Calculated properties

* orthorhombic palladium disulfide in Pbca, H$_{\mathrm{i}}$, growth conditions most conducive to defect formation: r²SCAN+rVV10 with HSE06 band edges formation energy E$_{f}$ of the defect with charge +1 for a Fermi level at the top of the valence band 1.09 eV, formation energy E$_{f}$ of the defect with charge -1 for a Fermi level at the top of the valence band 1.94 eV, formation energy E$_{f}$ of the defect with charge -2 for a Fermi level at the top of the valence band 3.42 eV
* Al$_{3}$BC$_{3}$ in P6$_{3}$cm, N$_{\mathrm{C}}$, 6c site (0.33, 0, 0.02), most favorable growth conditions for this defect: r²SCAN with HSE06 band edges formation energy E$_{f}$ of the defect with charge +1 for a Fermi level at the top of the valence band -0.74 eV
* Zn4(P2S6)3 in C2/m, interstitial H, in the growth that favours it most: r²SCAN+rVV10 with HSE06 band edges formation energy E$_{f}$ of the defect with charge +1 for a Fermi level at the top of the valence band -0.06 eV, formation energy E$_{f}$ of the defect with charge 0 for a Fermi level at the top of the valence band 1.70 eV, formation energy E$_{f}$ of the defect with charge -1 for a Fermi level at the top of the valence band 3.15 eV
* La2MgZnTe5 in Cmc21, Te vacancy, site 4a at 0 0.29 0.02, in the growth that favours it most: r²SCAN+rVV10 with HSE06 band edges (remark: further charges may be stable) formation energy E$_{f}$ of the defect with charge +2 for a Fermi level at the top of the valence band 0.13 eV, formation energy E$_{f}$ of the defect with charge +1 for a Fermi level at the top of the valence band 1.16 eV, formation energy E$_{f}$ of the defect with charge 0 for a Fermi level at the top of the valence band 2.48 eV